First-principles data

| crystal | space group | theory | r2SCAN square-wire resistivity ρ (w = 8 nm, T = 300 K) [micro-ohm cm] |
|---|---|---|---|
| Ba2CuZn | P63/mmc | r2SCAN meta-GGA | 62.0 |